{"formula": "NbZn₂", "sg": "P6/mmm", "xc": "WC", "unit cell volume (Z = 1) [Å³]": 44.74}
{"formula": "CaCoF5", "sg": "C2/m", "xc": "DFT-HSE06", "unit cell volume (14 atoms) [Å³]": 205.6}
{"formula": "zinc blende AlP", "sg": "F-43m", "xc": "DFT-r2SCAN", "unit cell volume (8 atoms) [Å³]": 164.2, "volume per atom [Å³]": 20.53}
{"formula": "Rb2LiInF6", "sg": "Fm-3m", "xc": "DFT-r2SCAN", "unit cell volume [Å³]": 588.8, "number of atoms in the cell": 40}
{"formula": "BrCl₅Cs₂Pb₂", "sg": "Cm", "xc": "DFT (LDA)", "unit cell volume [Å³]": 623.4, "number of atoms in the cell": 20}
{"formula": "CuGe₂LaPt", "sg": "P4/nmm", "xc": "DFT-r2SCAN", "unit cell volume (Z = 2) [Å³]": 189.4}
{"formula": "Li4Cd2SiGeO8", "sg": "Pm", "xc": "DFT-PBEsol", "unit cell volume [Å³]": 180.7, "number of formula units Z": 1}
{"formula": "BaO₆Pt₃", "sg": "Cmmm", "xc": "vdW-DF", "unit cell volume [Å³]": 280.2, "number of formula units Z": 2, "volume per atom [Å³]": 14.01}